DFT results

Compound; Symmetry; Functional; Formation energy from the elements [eV/atom]
copper thiochromite; P2/m; GGA-PBEsol; -0.56